DFT results

Bi₁₇W₃O₃₄ in P1 by r2SCAN+U+rVV10 -> modulus of elasticity in shear 30 GPa, E-modulus 77 GPa